Task: estimate the r²SCAN result for Tb2MgS4 (space group Cmc21) (remark: 4f moments left out).
Answer: net magnetic moment 0.00 μB/formula unit

Q: What does r²SCAN+rVV10 give for Ga₃InSb₄ (space group Pmn2₁, #31)?
A: The net moment is 0.00 μB/formula unit.

Task: estimate the r²SCAN result for F₂MnNa₂O₄S (space group C222₁, #20).
Answer: total magnetic moment 0.00 μB per formula unit

Task: estimate the r²SCAN result for Pt₈Zr (space group I4/mmm, #139).
Answer: net magnetic moment 0.00 μB/formula unit

Task: estimate the r²SCAN result for Se₃Ta₂ (space group P2₁/m, #11).
Answer: magnetic moment 0.00 μB/formula unit

Task: estimate the HSE06 result for AlGaMgTe₄ (space group I4̄, #82).
Answer: total spin moment per formula unit 0.00 μB

Task: estimate the r²SCAN+rVV10 result for Ag₂GeMgO₄ (space group Pc, #7).
Answer: total spin moment per formula unit 0.00 μB

Task: estimate the r²SCAN+rVV10 result for Al2Ge4O10(O2) (space group P-1).
Answer: net magnetic moment 0.00 μB per formula unit

Task: estimate the r²SCAN result for AuLiMg (space group F4̄3m, #216).
Answer: net moment 0.00 μB per formula unit

Q: What does r²SCAN give for Ni3Pd5Te (space group Amm2)?
A: The total spin moment is 0.00 μB/formula unit.

Task: estimate the r²SCAN+rVV10 result for Rb2CoSe2 (space group Ibam).
Answer: total spin moment 0.00 μB per formula unit

Task: estimate the HSE06 result for B₂N₄Zn₃ (space group R3̄m, #166).
Answer: net magnetic moment per formula unit 0.00 μB